Simulation summary

At the DFT-r2SCAN level, Nb$_{5}$Ru$_{6}$Ge (space group #71) shows a Ru–Ge nearest-neighbor distance of 2.61 Å and a Nb–Ru nearest-neighbor distance of 2.65 Å. According to rev-vdW-DF2, TiVMo$_{2}$Se$_{4}$Te$_{4}$ (space group #156) ((1,1) superlattice) has a V/N of 23.0 Å^3/atom. According to DFT-r2SCAN, SrLaAuSTe$_{2}$ (space group #63) (biaxial ε$_{∥}$ = -1.6%, (001) plane) has a cell parameter a of 4.344 Å, a unit-cell edge length b of 14.42 Å, a lattice constant c of 11.03 Å, a calculated density of 6.828 g/cm3, a mean distance to the closest neighbouring atom of 2.792 Å and a shortest Au–neighbor distance in the first coordination shell of 2.613 Å. According to rVV10, Zr2SSe2Te (space group P3m1) has a V/N of 26.6 Å^3/atom. According to DFT-PBEsol, NaAsSe$_{2}$ (space group #166) (remark: doubtful) has a directional harmonic mean hole mass ⟨1/m$_{h}$*⟩⁻¹ of 0.561 m0. At the DFT-r2SCAN level, Gd3Ru2Ge3 (space group Cmcm) shows a C$_{44}$ of 45.6 GPa, a C$_{55}$ of 57.2 GPa and a C$_{66}$ of 66.6 GPa. According to r2SCAN+rVV10, CaLa$_{4}$As$_{5}$ (space group #71) has an average Ca Bader charge of 1.45 e, an average La Bader charge of 1.66 e and an average As Bader charge of -1.62 e. At the DFT-PBEsol level, ordered KAuI$_{0.5}$Cl$_{1.5}$ (space group #8) shows a V/N of 36.7 Å^3/atom. At the DFT-r2SCAN level, ErCuS$_{2}$ (space group #62) (300 K) shows a lattice thermal conductivity κ$_{L}$ of 2.1 W/mK, a lattice thermal conductivity without isotope scattering of 2.2 W/mK, a κ$_{lat}$ (grain size 100 nm) of 1.5 W/mK, a lattice thermal diffusivity of 1.1 mm²/s, a volumetric heat capacity at constant volume of 1.91 MJ/(m³ K) and a heat-capacity-weighted anharmonic phonon linewidth as a percentage of frequency of 4.6. According to HSE06+SOC, mobile electrons in AgZn$_{2}$AlTe$_{4}$ (space group #121) has a Seebeck coefficient at 300 K and a carrier concentration of 1e+18 cm⁻³ of -239 μV K⁻¹, a Seebeck coefficient at 300 K and a carrier concentration of 1e+19 cm⁻³ of -86 μV K⁻¹ and a Seebeck coefficient at 300 K and a carrier concentration of 1e+20 cm⁻³ of -50 μV K⁻¹. According to DFT-r2SCAN, Ni7SbAs2 (space group I4/mmm) has a worst-axis resistivity scaling figure of merit ρ$_{0}$ × λ of 31.0 ×10⁻¹⁶ Ω m². According to DFT (LDA), Cs$_{3}$SF (space group #221) has a formation energy per atom of -1.99 eV atom⁻¹.